Simulation summary

crystal, symmetry, case, theory, remark, result
PdPtGe, I-4m2, -, r2SCAN meta-GGA, -, single-crystal elastic constant C13 154.4 GPa; single-crystal elastic constant C33 193.8 GPa; single-crystal elastic constant C44 50.88 GPa; ν_VRH 0.386; longitudinal wave speed c_L in a polycrystal 4.311 km/s; transverse acoustic velocity v_T in polycrystalline form 1.860 km/s
TiNbB4, P6/mmm, -, r2SCAN meta-GGA, -, volumetric mass density 5.75 g/cm3; energy relative to competing phases -16 meV per atom; cohesion energy 6.93 eV per atom; electronic DOS g(E_F) 0.23 per eV per atom
Li8Te3O, Pm-3m, -, DFT (PBE), -, average electron effective mass 0.38 mₑ
wurtzite SiGe, P63mc, -0.8% biaxial strain in the (0001) plane, DFT (PBEsol), doubtful, average electron effective mass 0.25 mₑ